ZnCu₅O₈ (F4̄3m); hybrid DFT (HSE06); theoretical band gap Eg 2.13 eV